InSnSeI in P3m1 by HSE06 hybrid DFT -> calculated band gap 0.14 eV
trigonal Ba3Ge6O9N4 in P3, No. 143 by r2SCAN meta-GGA -> largest shear thickness coupling k2 1.5 %, largest clamped film e31f 0.34 C/m², largest harvesting figure 1.2 GPa
orthorhombic FrCdAuS2 in Cmme, No. 67 by r2SCAN with spin–orbit coupling -> r2SCAN gap with the coupling 2.37 eV
tetragonal Cu3Ge in I4/mmm, No. 139 by r2SCAN meta-GGA -> interband ε2 (3 eV) 8.4, interband ε2 (5 eV) 7.5
CsMnInBr4 in P21/m by r2SCAN+U+rVV10 -> mean electron mass 0.91 m_e
monoclinic MgCuF4 in P21/c, No. 14 by BEEF-vdW -> volume 11.9 Å³/atom
orthorhombic Cd4P2I3 in Pbca, No. 61 by r2SCAN-L -> energy of formation -0.44 eV/atom
Zr3NiRhAuZn3 in P-6 by r2SCAN meta-GGA -> interband ε2 (0.5 eV) 103, interband ε2 (0.75 eV) 36, interband ε2 (1 eV) 26, interband ε2 (1.25 eV) 22, interband ε2 (1.5 eV) 21, interband ε2 (2 eV) 27